With HSE06 hybrid DFT, we obtain for Ba3Sr4(BO3)3F5 [P63mc] a clamped-ion dielectric permittivity ε(∞) of 2.76, a real part of the refractive index of 1.66, a birefringence Δn of 0.029, a normal-incidence reflectance below the band gap of 0.062 and an electronic dipole polarizability of 31.0 Å³ per formula unit.
Calculations on the N_{O} defect in Sr2GaTaO6 [I4/m] (site 4e, (x, y, z) = (0, 0, 0.25), μ limit with the lowest defect E_form) with r2SCAN with HSE06 band edges (remark: further charges may be stable) yield a formation energy with the Fermi level at midgap of 1.43 eV.
Calculations on Ca4MgO5 [I4] with r2SCAN meta-GGA yield a volume per atom of 13.0 Å³/atom.
Calculations on Sc migration by the vacancy mechanism in Ga2O3 (β-phase, on Ga's site, paired with a vacancy of Ga, charge -3) with HSE06 hybrid DFT (remark: r2SCAN's barrier changed by -0.47 eV from the smaller supercell to the larger, so it may not be converged in the cell's size; r2SCAN's value in the smaller cell, where this and the later corrections are taken, differs from the larger cell's by 0.47 eV; this method missed its lab check) yield an activation energy for migration along [0 1 0] of 1.92 eV.